SrTa<sub>2</sub>O<sub>6</sub>, (010)-oriented film, approximately 8 Å thick, indexed in the ordered unit cell, with V on the outermost Ta sites by PBEsol => E<sub>vac</sub> − E<sub>CBM</sub> 3.94 eV
VTe2 (R3m), sheet, 1 layer by HSE06+D3(BJ) (remark: doubtful: this k-mesh is coarse for a metal) => E<sub>vac</sub> − E<sub>CBM</sub> 4.70 eV
K<sub>3</sub>Ta<sub>2</sub>AsS<sub>11</sub> (Cc), (010) surface plane, outermost layer a half layer of K, subsurface S, a half layer of K and S, from the bulk band edges by HSE06 => E<sub>vac</sub> − E<sub>CBM</sub> 2.16 eV
FeAsS (P21/c), (010) surface, ending in AsS over Fe, from the bulk band edges by r2SCAN => E<sub>vac</sub> − E<sub>CBM</sub> 4.57 eV